{"formula": "hexagonal SnMn₃", "sg": "#194", "xc": "PBEsol", "volume of the unit cell (Z = 2) [Å³]": 105.9, "volume per atom [Å³]": 13.24}
{"formula": "hexagonal W₂TaCuS₆", "sg": "#193", "xc": "PBE", "volume of the unit cell [Å³]": 348.4, "number of formula units Z": 2, "volume per atom [Å³]": 17.42}